| Crystal | Space group | Method | Result |
|---|---|---|---|
| orthorhombic ScZrMnB6 | Pbam, no. 55 | r2SCAN meta-GGA | cell volume V 334.1 Å³; number of formula units Z 4 |
| GaAlO3 | P63/mmc | HSE06 hybrid DFT | cell volume V (10 atoms) 94.80 Å³ |